DFT results

- strontium magnesium silicide SrMgSi in P-62m, hexagonal: LAK unit-cell volume 229.2 Å³, number of formula units Z 3, volume per atom 25.47 Å³
- B4AsP3 in P-43m: MS1 unit-cell volume (8 atoms) 97.21 Å³
- tetragonal lutetium lithium fluoride: SCAN unit-cell volume 272.9 Å³, number of atoms in the cell 24
- SnHfSi2O8 in Cm, monoclinic: PBEsol unit-cell volume (48 atoms) 484.0 Å³, volume per atom 10.08 Å³